First-principles data

Compound; Symmetry; Theory; Polycrystalline shear modulus in the Voigt-Reuss-Hill approximation [GPa]; Polycrystalline Young's modulus (Hill) [GPa]; Single-crystal elastic constant C11 [GPa]; Single-crystal elastic constant C12 [GPa]; Single-crystal elastic constant C13 [GPa]; Single-crystal elastic constant C33 [GPa]
GaVO4; I-4; SevenNet-l3i5+D3(BJ) (machine-learned potential); 10.24; 22.53; 29.24; -11.34; 5.97; 31.50